YTiP in Pnma; r²SCAN; main component Vzz of the EFG tensor at P: 1.30 ×10²¹ V/m²; electric field gradient asymmetry η at the phosphorus nucleus: 0.89